Calculated properties

Q: What does non-SCC DFTB (tight binding) give for Si2CN4 [Aea2]?
A: The conventional cell volume (Z = 4) is 331.2 Å³.